First-principles data

Zr₂VC (space group P6₃/mmc), (11-20)-oriented surface, 6.4 Å thick layer by r2SCAN+D3(BJ)-ATM (remark: doubtful) -> surface energy 1.86 J/m²
MnFe3 (space group P63/mmc), Cr substituting for Fe, 1 in 18 by r²SCAN (remark: doubtful: the cells may differ in a second way, such as a distortion that only some of them made, so their differences needn't come from the stated change) -> substitution energy -0.20 eV
NiWO(PO₄)₂ (space group Pnma) by r2SCAN+U -> mean Bader charge (Ni) 1.44 e, mean Bader charge (W) 3.25 e, mean Bader charge (P) 3.88 e, mean Bader charge (O) -1.38 e
CuTiF₆ (space group P-1) by r²SCAN -> elastic constant (C45) -3.7 GPa, elastic constant (C46) 3.9 GPa, elastic constant (C56) 14.8 GPa
SrZnF4 (space group I41/a), Sr vacancy by r2SCAN with HSE06 band edges -> unpaired electrons (charge 0) 0.00, unpaired electrons (charge -1) 1, unpaired electrons (charge -2) 0.00
CrGeOS (space group R3m) by r2SCAN+rVV10 -> nearest neighbours (Ge–O) 1.86 Å, nearest neighbours (Cr–O) 2.12 Å, nearest neighbours (Cr–S) 2.29 Å
Ag₃Cu₂ (space group C2/m) by GGA-PBEsol -> density of states within about 0.4 eV of the Fermi level 0.279 states/eV per atom, highest zone-centre vibration of the computed cell 191.8 cm⁻¹
TlAgHgTe2 (space group Pmc21) by r2SCAN+rVV10 -> bulk modulus 32 GPa
Ba₂Nb₂O₇ (space group Cmc2₁) by r²SCAN -> elastic constant (C44) 23.3 GPa, elastic constant (C55) 85.5 GPa, elastic constant (C66) 55.4 GPa
Y₂Ru₅Al₉ (space group I4/mmm) by r²SCAN -> absorption of a small sphere in water (400 to 700 nm) 13 μm²/μm³, absorption of a small sphere in water (700 to 1350 nm) 3.8 μm²/μm³
Zr7N8 (space group C2/m) by r2SCAN+rVV10 -> volume 12.6 Å³ per atom
Ba₂Cu₂FeF₁₁ (space group P3₂) by r2SCAN+U shifted to the HSE06 gap -> refractive index at long wavelengths 1.53, electronic permittivity 2.34, refractive index at 589 nm 1.54, birefringence at long wavelengths 0.014, birefringence at 589 nm 0.015, Abbe number 67
BiCuO₂ (space group Immm) by r²SCAN (remark: elastically unstable) -> elastic constant (C44) 11.9 GPa, elastic constant (C55) -1.4 GPa, elastic constant (C66) 25.7 GPa
In7N2P4As (space group R3m), -0.75% uniaxial strain along [11-20] by HSE -> computed smallest direct gap 0.208 eV, energy relative to the unstrained cell 0.022 meV/atom, uniaxial stress, positive in tension -0.626 GPa
Cu(SCN)2 (space group P-1) by r2SCAN+rVV10 -> mean electron effective mass 16.00 electron masses
BaPt2Zn2 (space group I4/mmm), +2.25% shear strain between [100] and [001] by r²SCAN (remark: without LO-TO splitting) -> highest zone-center phonon frequency 170 cm⁻¹
Cu2SiSe3 (space group Cmc21) by r²SCAN -> largest shear thickness coupling k2 0.2 %, largest clamped film e31f 0.15 C/m², largest harvesting figure 0.2 GPa
Sc₁₂TiIn₃ (space group P4/mmm) by r²SCAN -> site moments (Ti) -1.16 μB
NbIr₃(111) on LaCd(111) by r2SCAN+rVV10 -> work of separation 3.39 J/m², shortest distance across 2.77 Å, contact potential 1.78 eV
MnCo₂Al₃ (space group P4/mmm) by r²SCAN -> net magnetic moment 0.00 μB per atom
MoSi₂(001) on rhombohedral MoS₂(0001) by r2SCAN+rVV10 -> shortest distance across 2.62 Å, interface dipole -0.333 eV
Li4BiSc3S8 (space group R-3m) by r²SCAN -> computed band gap with spin-orbit coupling 1.75 eV
RbBiGeS₄ (space group P2₁/c) by r2SCAN+rVV10 -> elastic constant (C44) 10.2 GPa, elastic constant (C55) 12.3 GPa, elastic constant (C66) 14.7 GPa, elastic constant (C15) -9.5 GPa, elastic constant (C25) 0.4 GPa, elastic constant (C35) 1.7 GPa
CaPt₂GaSi (space group Cmme), substitutional Fe on the Pt site (5-fold site), 1 of 12 replaced by HSE (remark: doubtful: it includes the strain energy of another functional's geometry) -> substitution energy 2.80 eV
Li2CdSnS4 (space group Pmn21), Sn on Li's site, in the growth that favours it most by r2SCAN with HSE06 band edges -> formation energy with Fermi level at valence band top (charge +3) -2.74 eV, formation energy with Fermi level at valence band top (charge +2) -1.75 eV, formation energy with Fermi level at valence band top (charge +1) -0.67 eV, formation energy with Fermi level at valence band top (charge 0) 2.06 eV, formation energy with Fermi level at valence band top (charge -1) 4.57 eV
LaCuAs (space group P6₃/mmc) by optPBE-vdW -> density of states within about 0.2 eV of the Fermi level 0.833 states/eV per atom
Ca₃PClBr₂ (space group P4/mmm), keeping the Ca₃AsClBr₂ lattice by HLE16 -> mean electron effective mass 0.68 electron masses
La3CuSiS7 (space group P63), at 600 K by r²SCAN -> lattice thermal conductivity 1.4 W/(m K), isotopically pure lattice thermal conductivity 1.4 W/(m K), lattice thermal conductivity in 100 nm grains 1.1 W/(m K), lattice thermal diffusivity 0.77 mm²/s, isochoric heat capacity 1.78 MJ/(m³ K), heat capacity weighted anharmonic linewidth percent of frequency 3.6
SrB₂O₄ (space group Pbcn), substitutional Cl on the O site, 8d site (0.09, 0.24, 0.59) by r2SCAN with HSE06 band edges -> zero phonon line (hole capture at charge -1) 4.17 eV, relaxation energy (hole capture at charge -1) 2.09 eV, mean phonon energy (hole capture at charge -1) 92 meV, emission peak if radiative (hole capture at charge -1) 2.08 eV, emission width at 300 K (hole capture at charge -1) 1.06 eV
BaAg₂SiSe₂S₂ (space group C2) by r2SCAN+rVV10 and r2SCAN (remark: signs depend on the cell's orientation) -> piezoelectric strain coefficient (d34) 5.3 pC/N, piezoelectric strain coefficient (d36) 8.9 pC/N
BaCo₂(PO₄)₂ (space group P-3) by r2SCAN+U -> electron mass (in the ab plane) 6.0 m_e
ZrC(100) on CaO(100), coincidence cell 2 by r2SCAN+rVV10 (remark: this method failed a lab check: work of separation) -> work of separation 0.597 J/m²